First-principles data

Crystal & Space group & Method & Result \\
\hline
Zn2CdMgS4 & Amm2 & DFT (LDA) & cell volume (16 atoms) 353.4 Å³ \\
orthorhombic perovskite TiCaO3 & - & DFT-HSE06 & unit-cell volume (20 atoms) 221.4 Å³ \\
Au2S3 & Fdd2 & r²SCAN+rVV10 & unit cell volume 1020 Å³; number of atoms in the cell 40 \\
WCdMg2Te6 & Fm-3m & DFT-PBEsol & unit cell volume 1285 Å³; number of formula units Z 4; volume per atom 32.12 Å³ \\
Sr2ScAsO6 & Fm-3m & DFT-r2SCAN & cell volume (40 atoms) 476.8 Å³; volume per atom 11.92 Å³ \\
Cd4MgSe5 & Cm & PET-OMAD-S (machine-learned potential) & volume of the unit cell (20 atoms) 554.9 Å³; volume per atom 27.75 Å³ \\
ZnMgO2 & R3m & DFT-r2SCAN & unit-cell volume (hexagonal axes, 12 atoms) 141.9 Å³; volume per atom 11.83 Å³ \\
In2AlGaSbAs3 & Pmm2 & OFR2 & unit cell volume (8 atoms) 212.7 Å³ \\
RuCuAc2O6 & I4/m & r²SCAN+U & volume of the conventional unit cell 258.8 Å³; number of formula units Z 2 \\
Au2NaK3As2 & Pm & DFT-r2SCAN & cell volume 223.3 Å³; number of atoms in the cell 8 \\
Pd & - & OFR2 & volume of the unit cell (4 atoms) 58.64 Å³ \\
TiHf3Te2 & P4mm & r²SCAN+D4 & volume of the unit cell (6 atoms) 144.3 Å³; volume per atom 24.05 Å³ \\
Pt4ScBa3 & P4/mmm & HSE03 & volume of the conventional unit cell (Z = 1) 200.3 Å³ \\
CuAu-ordered GaAlN2 & - & PET-MAD-S 1.6 (machine-learned potential) & conventional cell volume 43.62 Å³; number of atoms in the cell 4 \\
Ta3Si & I-4 & DFT-r2SCAN & unit cell volume 538.2 Å³; number of formula units Z 8 \\
NiZn2ScB & P4/mmm & SevenNet-0 (machine-learned potential) & unit cell volume (5 atoms) 66.86 Å³; volume per atom 13.37 Å³ \\
PaN & Fm-3m & rev-vdW-DF2 & cell volume 120.4 Å³; number of atoms in the cell 8 \\
Ga6PAs3Sb2 & P3m1 & GAM & unit-cell volume (12 atoms) 316.3 Å³ \\
Re3Ti5 & P4/mmm & r²SCAN-L & unit cell volume 126.1 Å³; number of formula units Z 1 \\
CuAl3 & R-3m & MACE-MPA-0 (machine-learned potential) & unit cell volume (hexagonal axes, 12 atoms) 181.1 Å³; volume per atom 15.09 Å³ \\
CoGaGe & Pnma & DFT-r2SCAN & cell volume V 172.2 Å³; number of formula units Z 4 \\
Si2GeO6 & C222 & PBE+D3 & unit-cell volume 265.7 Å³; number of formula units Z 2 \\
GaKH2 & Cmcm & DFT-r2SCAN & cell volume 287.7 Å³; number of atoms in the cell 16 \\
Zn2Hg2S3Te & P3m1 & PET-OMAD-S (machine-learned potential) & unit-cell volume 192.2 Å³; number of formula units Z 1 \\